DFT results

We ran r2SCAN meta-GGA on intermetallic Fe2RhIr9 (space group P4/mmm, tetragonal) and found that its average net Bader charge per Fe atom is 0.91 e, its average net Bader charge per Rh atom is 0.19 e and its average net Bader charge per Ir atom is -0.22 e.
As measured, Ni (Fm-3m) has an activation energy of diffusion of 268 kJ/mol (for Al). When Ni-vacancy-assisted migration of Ni-site Al in nickel (Ni) is calculated with r2SCAN meta-GGA, the 3D migration barrier is 1.26 eV, the max. ETS over solute jumps is 0.80 eV, the Arrhenius activation energy for diffusion is 2.73 eV, the vacancy formation energy is 1.52 eV and the impurity-vacancy binding energy (positive for attraction) is 0.05 eV.
We ran r2SCAN+rVV10 on the copper zinc chloride CuZnCl4 (space group P-1, triclinic) and found that its total magnetic moment per atom is 0.00 Bohr magnetons per atom.
We ran r2SCAN with HSE06's shift on amorphous silicon aluminum phosphorus magnesium oxide (Si0.62Al0.18P0.13Mg0.07O1.905) (remark: a learned potential made the glass) and found that its computed Tauc optical gap is 7.075 eV and its index of refraction (n) for 633 nm light is 1.486.
When intermetallic Ir2Co5(11-20) (space group R-3m, rhombohedral) (6.5 Å thick film) is calculated with DFT (PBEsol), the D(E) averaged from about 0.2 eV below to about 0.2 eV above EF is 1.365 states/eV per atom, the spin polarization ratio near the Fermi energy is -32.25 % and the largest on-site spin moment is 1.887 μB.
We ran r2SCAN with HSE06 band edges on a Cl substitutional on O in karrooite (magnesium dititanate) (Wyckoff site 8f, x = 0, y = 0.05, z = 0.11) (remark: further charges may be stable) and found that its (+1/0) donor level above the valence band is 3.97 eV and its (+1/0) donor level below the conduction band is 0.52 eV.
When AsGeNi (space group Pmn21, orthorhombic) is calculated with r2SCAN meta-GGA, the nickel 3d density of states at the Fermi energy per eV per nickel atom is 0.19, the germanium 4s density of states at the Fermi energy per eV per germanium atom is 0.024, the germanium 4p density of states at the Fermi energy per eV per germanium atom is 0.11, the arsenic 4s density of states at the Fermi energy per eV per arsenic atom is 0.021 and the arsenic 4p density of states at the Fermi energy per eV per arsenic atom is 0.17.
When ZnPS3 on InSe is calculated with r2SCAN+rVV10 with HSE06 band edges, the conduction-band edge of ZnPS3 above that of InSe is 0.737 eV.
When intermetallic Y3Pd3Zn8 (space group Immm, orthorhombic) is calculated with r2SCAN meta-GGA, the stiffness matrix element C11 is 137 GPa, the stiffness matrix element C12 is 82.0 GPa, the stiffness matrix element C13 is 86.5 GPa, the stiffness matrix element C22 is 120 GPa, the stiffness matrix element C23 is 64.5 GPa and the stiffness matrix element C33 is 141 GPa.
When the strontium calcium silver arsenide SrCaAg2As2 (space group P-3m1, trigonal) is calculated with r2SCAN meta-GGA, the cell length a is 4.499 Å, the unit-cell edge length c is 8.080 Å, the volumetric mass density is 5.783 g/cm^3, the average distance from each atom to its closest neighbor is 2.821 Å and the mean nearest-neighbour (NN) distance of arsenic for a coordination number of 3 is 2.599 Å.
We ran r2SCAN meta-GGA on Hf4Mn2In5 (space group P2/m) and found that its DOS(EF) is 0.48 per eV per atom.
When intermetallic MgPd5Cd2 (space group I4/mmm, tetragonal) (at the lattice parameters of MgPd5Zn2) is calculated with r2SCAN meta-GGA, the computed band gap is 0.00 eV.
When intermetallic SrIrCuZn (space group R3m, rhombohedral) ([1-100] axis strained uniaxially by -1%) is calculated with mBEEF, the D(E) averaged from about 0.2 eV below to about 0.2 eV above EF is 0.418 states/eV per atom and the avg. Fermi velocity vF is 5.017 10⁵ m/s.
When an Al vacancy in ordered Ga0.75Al0.25P (space group P-43m, cubic) (defect formation energy minimized over growth conditions) is calculated with r2SCAN with HSE06 band edges, the defect formation energy at the valence band maximum (q = -3) is 6.93 eV.
We ran HSE06 hybrid DFT on the cesium potassium calcium fluoride CsKCaF4 (space group I4mm, tetragonal) and found that its computed smallest direct band-gap energy Eg,dir is 8.08 eV and its computed band gap with SOC is 8.03 eV.
We ran r2SCAN meta-GGA on intermetallic YScMg (space group Cmcm, orthorhombic) and found that its EFG Vzz (Y) is 1.51 ×10²¹ V/m², its Y quadrupolar asymmetry parameter ηQ is 0.44, its EFG Vzz (Sc) is 0.32 ×10²¹ V/m², its Sc quadrupolar asymmetry parameter ηQ is 0.74, its absolute value of the nuclear quadrupole coupling constant of scandium is 1.70 MHz and its highest pure quadrupole resonance frequency of scandium is 0.343 MHz.
We ran DFT (PBEsol) on a neutral Ti vacancy (site 1 of 2) in hafnium zirconium titanium nitride Hf3ZrTi2N6 (space group P1, triclinic) (36-atom supercell, elemental reference states) and found that its E_f is 2.94 eV.
We ran r2SCAN meta-GGA on NaLiSn2S4 (space group Fmm2) and found that its L* is 60, its CIELAB red-green coordinate a* is 2, its CIELAB b* is 11 and its CIE 1976 a,b chroma is 12.
When Mg4Au2Ga5 (space group P2/m) is calculated with r2SCAN meta-GGA (remark: metallic, and in good metals electrons carry most of the heat), the ratio of bulk to shear moduli (K/G) is 2.21, the vl is 3.95 km/s, the transverse sound velocity is 2.10 km/s, the Debye velocity is 2.35 km/s, the θ_Debye is 265 K and the glass limit of κ_lat is 0.65 W/m-K.
We ran HSE06 hybrid DFT on the (110) surface of NaO (space group Cmce) (8.6 Å film) and found that its average distance from each atom to its closest neighbor is 1.884 Å, its film thickness measured between the outermost atomic centers is 7.191 Å and its minimum distance between any two atoms is 1.492 Å.
We ran DFT (PBEsol) on BrCsF2 (space group R-3m, rhombohedral) (at the lattice parameters of RbBrF2) and found that its computed minimum direct band gap is 3.184 eV.
When In0.8125Al0.1875As/InAs0.5625P0.4375 on GaAs0.25Sb0.75(001) is calculated with HSE06+SOC, the conduction-band edge of InAs0.5625P0.4375 above that of In0.8125Al0.1875As is -0.048 eV, the valence-band edge of In0.8125Al0.1875As above that of InAs0.5625P0.4375 is 0.071 eV, the computed Eg(In0.8125Al0.1875As) is 0.720 eV and the computed Eg(InAs0.5625P0.4375) is 0.744 eV.
When C4H4GaI3N2 (space group P-1) (+0.8% biaxial strain in the (001) plane) is calculated with r2SCAN+D3(BJ), the electron band mass is 4.98 mₑ.
We ran r2SCAN meta-GGA on the lithium gadolinium iridium oxide LiGd2IrO6 (space group P21/c, monoclinic) and found that its formation energy is -2.54 eV atom⁻¹.
We ran r2SCAN meta-GGA on a dilute Ga solute in orthorhombic PtSi (space group Pnma) (remark: it replaces Si; with a chemical potential of -0.44 eV for the replaced atom) and found that its enthalpy of solution from the pure element is -0.96 eV.
When the niobium zinc aluminum carbide Nb4ZnAlC2 (space group P-6m2, hexagonal) is calculated with BLYP (remark: doubtful: it includes the strain energy of another functional's geometry), the formation energy is -0.48 eV atom⁻¹.
When electrons in the conduction band of tellurium (Te) (space group R-3, rhombohedral) is calculated with HSE06+SOC, the maximum S²σ/τ at 300 K for abs(S) ≥ 100 μV/K is 41 ×10¹⁰ W/(m K² s).
When GeP4SiZn2 (space group I-4, tetragonal) (at the lattice parameters of Zn2GeSiAs4) is calculated with optB88-vdW, the computed minimum direct band gap is 0.610 eV.
When intermetallic Zr4Co7Ga6 (space group Im-3m, cubic) is calculated with r2SCAN meta-GGA, the formation energy is -0.39 eV atom⁻¹.
Measurements on K (Im-3m) find a bulk modulus of 3.2 GPa (isothermal). We ran r2SCAN+D4 on K (space group Im-3m) and found that its bulk modulus B is 4 GPa.
When Ag2BeGeSe4 (space group I-4, tetragonal) is calculated with r2SCAN meta-GGA, the r2SCAN-calculated ε_inf is 8.04.
When the CaTiO3 (010)/WO3 (001) interface is calculated with r2SCAN+rVV10, the shortest interatomic distance across the interface is 2.51 Å.